BaSrSn (P-62m)
functional: DFT (r2SCAN)
states at Fermi level with spin-orbit coupling: 0.016 per eV per atom

Ca₄IrGa (C2/c)
functional: DFT (r2SCAN)
permittivity at 633 nm (ε1): -6.3
permittivity at 633 nm (ε2): 12